Simulation summary

Bi$_{5}$Se$_{8}$ in F$\bar{4}$3m was studied in r2SCAN+rVV10, where its E_above_hull equals 115 meV/atom, its E$_{coh}$ equals 2.95 eV atom⁻¹, its density of states at the Fermi energy equals 0.60 per eV per atom, its bare Sommerfeld coefficient equals 18.3 mJ/(mol K²), its mass density equals 6.49 g/cm^3 and its energy of formation including the spin-orbit interaction equals -0.205 eV atom⁻¹. Within r2SCAN, Sr$_{3}$RuO$_{6}$ in R$\bar{3}$ is found to have an E_above_hull of 49 meV/atom, an E$_{coh}$ of 5.18 eV atom⁻¹, a density of states at the Fermi energy of 0.57 per eV per atom, a bare Sommerfeld coefficient of 13.4 mJ/(mol K²) and a mass density of 4.85 g/cm^3. Y2CoRu3P4 in C222 was studied in PBEsol+DMFT, where its Sommerfeld coefficient equals 20.59 mJ/(mol K²). ScCoRuGe in F-43m was studied in r2SCAN, where its E_above_hull equals 163 meV/atom, its E$_{coh}$ equals 5.21 eV atom⁻¹, its density of states at the Fermi energy equals 0.10 per eV per atom, its bare Sommerfeld coefficient equals 0.92 mJ/(mol K²) and its mass density equals 8.40 g/cm^3. ZrV$_{3}$B$_{4}$ in Pmm2 was studied in r2SCAN, where its E_above_hull equals 111 meV/atom, its E$_{coh}$ equals 6.34 eV atom⁻¹, its density of states at the Fermi energy equals 0.31 per eV per atom, its bare Sommerfeld coefficient equals 5.84 mJ/(mol K²) and its mass density equals 5.88 g/cm^3. ReGa$_{5}$ in Cmce was studied in r2SCAN, where its E_above_hull equals 1 meV/atom, its E$_{coh}$ equals 3.74 eV atom⁻¹, its density of states at the Fermi energy equals 0.22 per eV per atom, its bare Sommerfeld coefficient equals 3.06 mJ/(mol K²), its mass density equals 8.25 g/cm^3 and its energy of formation including the spin-orbit interaction equals -0.106 eV atom⁻¹. ordered Ba$_{0.75}$Ca$_{0.25}$Zn$_{2}$ in P3m1 was studied in r2SCAN, where its E_above_hull equals 73 meV/atom, its E$_{coh}$ equals 1.84 eV atom⁻¹, its density of states at the Fermi energy equals 0.50 per eV per atom, its bare Sommerfeld coefficient equals 3.51 mJ/(mol K²) and its mass density equals 5.69 g/cm^3. CoFe in C2/m was studied in PBEsol+DMFT, where its Sommerfeld coefficient equals 14.752 mJ/(mol K²). Sr$_{5}$IrAu in C2/c was studied in r2SCAN, where its E_above_hull equals 63 meV/atom, its E$_{coh}$ equals 3.10 eV atom⁻¹, its density of states at the Fermi energy equals 0.53 per eV per atom, its bare Sommerfeld coefficient equals 8.68 mJ/(mol K²), its mass density equals 4.54 g/cm^3 and its energy of formation including the spin-orbit interaction equals -0.294 eV atom⁻¹. In the lab, ZnTi9S16 (cubic face-centered) shows a density of 3.51 g/cm³. Within r2SCAN, ZnTi$_{9}$S$_{16}$ in Pc is found to have an E_above_hull of 8 meV/atom, an E$_{coh}$ of 5.03 eV atom⁻¹, a density of states at the Fermi energy of 0.31 per eV per atom, a bare Sommerfeld coefficient of 19.0 mJ/(mol K²) and a mass density of 3.46 g/cm^3. The (010) surface of VPd5 in Cmmm (11.4 Å film) was studied in PBEsol+DMFT, where its Sommerfeld coefficient equals 26.058 mJ/(mol K²). Within harmonic phonons in HSE06 (as a correction to r2SCAN's), fluorite-type RaF$_{2}$ is found to have a HSE06 vibrational entropy S$_{vib}$ at 298 K of 107.1 J/(mol K), a HSE06 harmonic constant-volume heat capacity C$_{V}$ at 298 K of 70.5 J/(mol K), an ω$_{upper}$/ω$_{lower}$ of the lowest phonon gap (HSE06, 1 if none) of 1.16, a highest zone-centre mode wavenumber from HSE06 neglecting LO/TO splitting of 223 cm⁻¹, a largest imaginary phonon frequency (HSE06, given as negative, 0 if none) of 0 cm⁻¹ and a HSE06 frequency of the softest zone-centre optic mode (negative when imaginary) of 159 cm⁻¹. Within r2SCAN, Sr$_{2}$Ag$_{3}$In$_{4}$Ge in P$\bar{4}$m2 is found to have an E_above_hull of 53 meV/atom, an E$_{coh}$ of 2.91 eV atom⁻¹, a density of states at the Fermi energy of 0.40 per eV per atom, a bare Sommerfeld coefficient of 9.5 mJ/(mol K²) and a mass density of 6.76 g/cm^3. ScMoO$_{4}$ in C2/m was studied in r2SCAN, harmonic, at constant volume, where its harmonic heat capacity at 298 K by r2SCAN equals 111.6 J/(mol K). Cu$_{3}$PO$_{4}$ in P$\bar{3}$m1 was studied in r2SCAN, where its isochoric heat capacity C$_{V}$ at T = 50 K equals 50.4 J/(mol K), its isochoric heat capacity C$_{V}$ at T = 100 K equals 87.2 J/(mol K), its isochoric heat capacity C$_{V}$ at T = 200 K equals 127.2 J/(mol K), its isochoric heat capacity C$_{V}$ at T = 298 K equals 150.4 J/(mol K), its isochoric heat capacity C$_{V}$ at T = 600 K equals 180.8 J/(mol K) and its isochoric heat capacity C$_{V}$ at T = 1000 K equals 192.0 J/(mol K). spinel ZnRh$_{2}$O$_{4}$ was studied in r2SCAN, where its phonon entropy S$_{ph}$(50 K) equals 4.9 J/(mol K), its phonon entropy S$_{ph}$(100 K) equals 23.8 J/(mol K), its phonon entropy S$_{ph}$(200 K) equals 71.4 J/(mol K), its phonon entropy S$_{ph}$(298 K) equals 116.9 J/(mol K), its phonon entropy S$_{ph}$(600 K) equals 219.8 J/(mol K) and its phonon entropy S$_{ph}$(1000 K) equals 304.5 J/(mol K).